When zirconium nickel silicide (ZrNi$_{5}$Si) [P4/mmm, tetragonal] is calculated with r2SCAN, the per-atom electron population of the occupied Zr(4d) states is 3.2, the occupied Zr 4d band centre relative to E$_{F}$ is -3.40 eV, the per-atom electron population of the occupied Ni(3d) states is 8.9, the occupied Ni 3d band centre relative to E$_{F}$ is -2.49 eV, the per-atom electron population of the occupied Si(3p) states is 3.2 and the occupied Si 3p band centre relative to E$_{F}$ is -4.71 eV.

We ran r2SCAN+U on nickel iridium oxide (NiIr$_{2}$O$_{6}$) [P4$_{2}$/mnm, tetragonal] and found that its stiffness matrix element C$_{11}$ is 282 GPa, its stiffness matrix element C$_{12}$ is 218 GPa, its stiffness matrix element C$_{13}$ is 169 GPa, its stiffness matrix element C$_{33}$ is 508 GPa, its stiffness matrix element C$_{44}$ is 113 GPa and its stiffness matrix element C$_{66}$ is 201 GPa.

When SrCuPS$_{4}$ [I-4, tetragonal] is calculated with r2SCAN and r2SCAN+rVV10, the ordinary index of refraction n$_{o}$ (E ⊥ c) is 2.345 and the refractive index for polarisation parallel to the c-axis is 2.172.

When the hexagonal Laves phase ZrOs$_{2}$(10-12) surface (outermost layer Zr, subsurface 2 Os, Zr and Os) is calculated with r2SCAN, the perpendicular relaxation of the outermost zirconium atoms away from the slab's central plane is -0.30 angstrom.